* B-type Gd2Si2O7: r²SCAN phonon entropy at 50 K 15 J/(mol K), phonon entropy at 100 K 53 J/(mol K), phonon entropy at 200 K 131 J/(mol K), phonon entropy at 298 K 199 J/(mol K), phonon entropy at 600 K 352 J/(mol K), phonon entropy at 1000 K 482 J/(mol K)
* Fe3(PO4)2·8H2O in C2/m: r²SCAN+U+rVV10 phonon entropy at 50 K 22 J/(mol K), phonon entropy at 100 K 104 J/(mol K), phonon entropy at 200 K 292 J/(mol K), phonon entropy at 298 K 462 J/(mol K), phonon entropy at 600 K 862 J/(mol K), phonon entropy at 1000 K 1221 J/(mol K)
* CrPSeS3 in C2/m: r²SCAN+rVV10 phonon entropy at 50 K 12.6 J/(mol K), phonon entropy at 100 K 43.8 J/(mol K), phonon entropy at 200 K 105.6 J/(mol K), phonon entropy at 298 K 153.6 J/(mol K), phonon entropy at 600 K 249.6 J/(mol K), phonon entropy at 1000 K 324.0 J/(mol K)
* BaZrO3 in I4/mcm: r²SCAN phonon entropy at 50 K 11.5 J/(mol K), phonon entropy at 100 K 38.5 J/(mol K), phonon entropy at 200 K 89.0 J/(mol K), phonon entropy at 298 K 128.0 J/(mol K), phonon entropy at 600 K 206.5 J/(mol K), phonon entropy at 1000 K 268.0 J/(mol K); vs experiment: BaZrO3 (cubic, Pm-3m): standard entropy = 125 J/(mol K)
* Y2CdGe2 in P4/mbm: r²SCAN phonon entropy at 50 K 22.0 J/(mol K), phonon entropy at 100 K 70.0 J/(mol K), phonon entropy at 200 K 142.5 J/(mol K), phonon entropy at 298 K 189.5 J/(mol K), phonon entropy at 600 K 274.5 J/(mol K), phonon entropy at 1000 K 338.0 J/(mol K)
* AgInTeSe in I212121: r²SCAN+rVV10 phonon entropy at 50 K 42.0 J/(mol K), phonon entropy at 100 K 86.8 J/(mol K), phonon entropy at 200 K 147.2 J/(mol K), phonon entropy at 298 K 185.2 J/(mol K), phonon entropy at 600 K 253.6 J/(mol K), phonon entropy at 1000 K 304.4 J/(mol K)
* fcc Cu: r²SCAN phonon entropy at 50 K 2.1 J/(mol K), phonon entropy at 100 K 9.4 J/(mol K), phonon entropy at 200 K 22.5 J/(mol K), phonon entropy at 298 K 31.6 J/(mol K), phonon entropy at 600 K 48.5 J/(mol K), phonon entropy at 1000 K 61.1 J/(mol K); vs experiment: standard entropy = 33.2 J/(mol K) (298 K)
* CuHg2BS4 in I-4: r²SCAN phonon entropy at 50 K 51.2 J/(mol K), phonon entropy at 100 K 107.2 J/(mol K), phonon entropy at 200 K 196.8 J/(mol K), phonon entropy at 298 K 261.6 J/(mol K), phonon entropy at 600 K 390.4 J/(mol K), phonon entropy at 1000 K 490.4 J/(mol K)
* ScOI in C2/m: r²SCAN+rVV10 phonon entropy at 50 K 12.6 J/(mol K), phonon entropy at 100 K 31.5 J/(mol K), phonon entropy at 200 K 62.4 J/(mol K), phonon entropy at 298 K 86.1 J/(mol K), phonon entropy at 600 K 133.5 J/(mol K), phonon entropy at 1000 K 170.7 J/(mol K)
* CaYCuTe3 in P21/m: r²SCAN+rVV10 phonon entropy at 50 K 40.2 J/(mol K), phonon entropy at 100 K 106.8 J/(mol K), phonon entropy at 200 K 197.4 J/(mol K), phonon entropy at 298 K 254.4 J/(mol K), phonon entropy at 600 K 357.6 J/(mol K), phonon entropy at 1000 K 433.8 J/(mol K)
* YBi2O4Cl in P4/mmm: r²SCAN phonon entropy at 50 K 21.6 J/(mol K), phonon entropy at 100 K 68.0 J/(mol K), phonon entropy at 200 K 149.6 J/(mol K), phonon entropy at 298 K 212.8 J/(mol K), phonon entropy at 600 K 340.0 J/(mol K), phonon entropy at 1000 K 439.2 J/(mol K)
* SrAl2Te4 in P4/nbm: r²SCAN+rVV10 phonon entropy at 50 K 50.4 J/(mol K), phonon entropy at 100 K 119.7 J/(mol K), phonon entropy at 200 K 216.3 J/(mol K), phonon entropy at 298 K 280.0 J/(mol K), phonon entropy at 600 K 398.3 J/(mol K), phonon entropy at 1000 K 486.5 J/(mol K)
* InTaS2 in P-6m2: r²SCAN phonon entropy at 50 K 21.6 J/(mol K), phonon entropy at 100 K 50.8 J/(mol K), phonon entropy at 200 K 97.6 J/(mol K), phonon entropy at 298 K 131.6 J/(mol K), phonon entropy at 600 K 197.2 J/(mol K), phonon entropy at 1000 K 247.2 J/(mol K)
* YBiV2O8 in I-4m2: r²SCAN phonon entropy at 50 K 20 J/(mol K), phonon entropy at 100 K 72 J/(mol K), phonon entropy at 200 K 176 J/(mol K), phonon entropy at 298 K 259 J/(mol K), phonon entropy at 600 K 436 J/(mol K), phonon entropy at 1000 K 581 J/(mol K)
* Rb2Cr2O7 in C2/c: r²SCAN phonon entropy at 50 K 54 J/(mol K), phonon entropy at 100 K 124 J/(mol K), phonon entropy at 200 K 229 J/(mol K), phonon entropy at 298 K 306 J/(mol K), phonon entropy at 600 K 465 J/(mol K), phonon entropy at 1000 K 596 J/(mol K)
* NaNd2IrO6 in P21/c: r²SCAN phonon entropy at 50 K 18 J/(mol K), phonon entropy at 100 K 61 J/(mol K), phonon entropy at 200 K 148 J/(mol K), phonon entropy at 298 K 221 J/(mol K), phonon entropy at 600 K 374 J/(mol K), phonon entropy at 1000 K 497 J/(mol K)
* Cu2HfTe2Se in C2/m: r²SCAN phonon entropy at 50 K 33.6 J/(mol K), phonon entropy at 100 K 94.2 J/(mol K), phonon entropy at 200 K 181.8 J/(mol K), phonon entropy at 298 K 238.8 J/(mol K), phonon entropy at 600 K 341.4 J/(mol K), phonon entropy at 1000 K 417.0 J/(mol K)
* r-BS: r²SCAN+rVV10 phonon entropy at 50 K 0.6 J/(mol K), phonon entropy at 100 K 3.6 J/(mol K), phonon entropy at 200 K 13.6 J/(mol K), phonon entropy at 298 K 24.2 J/(mol K), phonon entropy at 600 K 50.8 J/(mol K), phonon entropy at 1000 K 74.2 J/(mol K)
* Cu2ScO4 in I41/a: r²SCAN phonon entropy at 50 K 4.2 J/(mol K), phonon entropy at 100 K 23.1 J/(mol K), phonon entropy at 200 K 73.5 J/(mol K), phonon entropy at 298 K 121.1 J/(mol K), phonon entropy at 600 K 225.4 J/(mol K), phonon entropy at 1000 K 310.1 J/(mol K)
* RuSbAs in Pmn21: r²SCAN phonon entropy at 50 K 5.7 J/(mol K), phonon entropy at 100 K 25.8 J/(mol K), phonon entropy at 200 K 63.9 J/(mol K), phonon entropy at 298 K 90.9 J/(mol K), phonon entropy at 600 K 141.3 J/(mol K), phonon entropy at 1000 K 179.1 J/(mol K)
* Mg(HSeO3)2·4H2O in C2/c: r²SCAN+rVV10 phonon entropy at 50 K 34 J/(mol K), phonon entropy at 100 K 101 J/(mol K), phonon entropy at 200 K 225 J/(mol K), phonon entropy at 298 K 334 J/(mol K), phonon entropy at 600 K 584 J/(mol K), phonon entropy at 1000 K 810 J/(mol K)
* CdS in P63mc: r²SCAN+rVV10 phonon entropy at 50 K 13.8 J/(mol K), phonon entropy at 100 K 30.0 J/(mol K), phonon entropy at 200 K 55.6 J/(mol K), phonon entropy at 298 K 73.4 J/(mol K), phonon entropy at 600 K 106.8 J/(mol K), phonon entropy at 1000 K 132.0 J/(mol K); vs experiment: CdS (wurtzite, P63mc): standard entropy = 71 J/(mol K) (298 K)
* half-Heusler ErAuSn in F-43m: r²SCAN phonon entropy at 50 K 18.9 J/(mol K), phonon entropy at 100 K 52.8 J/(mol K), phonon entropy at 200 K 98.7 J/(mol K), phonon entropy at 298 K 127.5 J/(mol K), phonon entropy at 600 K 179.1 J/(mol K), phonon entropy at 1000 K 217.2 J/(mol K)
* LaCuSe2 in P21/c: r²SCAN+rVV10 phonon entropy at 50 K 26.8 J/(mol K), phonon entropy at 100 K 68.8 J/(mol K), phonon entropy at 200 K 127.6 J/(mol K), phonon entropy at 298 K 165.6 J/(mol K), phonon entropy at 600 K 234.0 J/(mol K), phonon entropy at 1000 K 284.4 J/(mol K)
* SrB12H12 in P31c: r²SCAN phonon entropy at 50 K 20 J/(mol K), phonon entropy at 100 K 52 J/(mol K), phonon entropy at 200 K 110 J/(mol K), phonon entropy at 298 K 178 J/(mol K), phonon entropy at 600 K 400 J/(mol K), phonon entropy at 1000 K 635 J/(mol K)
* BaGd2O4 in Fd-3m: r²SCAN phonon entropy at 50 K 18.9 J/(mol K), phonon entropy at 100 K 56.7 J/(mol K), phonon entropy at 200 K 128.8 J/(mol K), phonon entropy at 298 K 184.8 J/(mol K), phonon entropy at 600 K 297.5 J/(mol K), phonon entropy at 1000 K 384.3 J/(mol K)
* NbO(AsO4) in P4/n: r²SCAN phonon entropy at 50 K 7.0 J/(mol K), phonon entropy at 100 K 28.7 J/(mol K), phonon entropy at 200 K 80.5 J/(mol K), phonon entropy at 298 K 125.3 J/(mol K), phonon entropy at 600 K 224.7 J/(mol K), phonon entropy at 1000 K 308.0 J/(mol K)
* Ag2SnCl6 in R-3: r²SCAN+rVV10 phonon entropy at 50 K 67.5 J/(mol K), phonon entropy at 100 K 151.2 J/(mol K), phonon entropy at 200 K 274.5 J/(mol K), phonon entropy at 298 K 356.4 J/(mol K), phonon entropy at 600 K 509.4 J/(mol K), phonon entropy at 1000 K 622.8 J/(mol K)
* α-Zr(SO4)2: r²SCAN phonon entropy at 50 K 13 J/(mol K), phonon entropy at 100 K 46 J/(mol K), phonon entropy at 200 K 117 J/(mol K), phonon entropy at 298 K 178 J/(mol K), phonon entropy at 600 K 320 J/(mol K), phonon entropy at 1000 K 446 J/(mol K); vs experiment: standard entropy = 133.05 J/(mol K) (298.15 K)
* CuGaSnSe4 in I-4: r²SCAN+rVV10 phonon entropy at 50 K 38.5 J/(mol K), phonon entropy at 100 K 102.2 J/(mol K), phonon entropy at 200 K 199.5 J/(mol K), phonon entropy at 298 K 263.9 J/(mol K), phonon entropy at 600 K 382.9 J/(mol K), phonon entropy at 1000 K 471.1 J/(mol K)
* MgZnGe2O6 in C2/c: r²SCAN phonon entropy at 50 K 9 J/(mol K), phonon entropy at 100 K 39 J/(mol K), phonon entropy at 200 K 111 J/(mol K), phonon entropy at 298 K 175 J/(mol K), phonon entropy at 600 K 320 J/(mol K), phonon entropy at 1000 K 440 J/(mol K)
* Ag3Bi3MnSe8 in R-3m: r²SCAN+rVV10 phonon entropy at 50 K 132 J/(mol K), phonon entropy at 100 K 310 J/(mol K), phonon entropy at 200 K 543 J/(mol K), phonon entropy at 298 K 687 J/(mol K), phonon entropy at 600 K 945 J/(mol K), phonon entropy at 1000 K 1136 J/(mol K)